r2SCAN run on Ag3PO4 [R3c] finished: Eg (r2SCAN, no SOC) = 0.94 eV